{"compound": "Ti6MnTe2", "space_group": "P-62m, #189", "method": "DFT-r2SCAN", "energy above hull [meV/atom]": 40, "cohesive energy [eV/atom]": 4.37, "states at Fermi level [per eV per atom]": 0.68, "unenhanced Sommerfeld coefficient [mJ/(mol K²)]": 14.31, "density [g/cm³]": 6.25, "formation energy with spin-orbit coupling [eV/atom]": -0.376}
{"compound": "La3Pt4Ge2Si2", "space_group": "Immm, #71", "method": "DFT-r2SCAN", "energy above hull [meV/atom]": 9, "cohesive energy [eV/atom]": 5.88, "states at Fermi level [per eV per atom]": 0.57, "unenhanced Sommerfeld coefficient [mJ/(mol K²)]": 14.9, "density [g/cm³]": 10.13, "formation energy with spin-orbit coupling [eV/atom]": -1.177}